tetragonal MnMgTe<sub>2</sub> in P-4m2 was studied in r2SCAN, for one domain at 0 K, where its size of the longitudinal piezoelectric coefficient d along c equals 0.0 pC/N.